| crystal | space group | method | volume [Å³/atom] |
|---|---|---|---|
| MnNi5P | #123 | r2SCAN | 11.4 |
| MoN3Ta2 | #155 | HSE06 | 10.4 |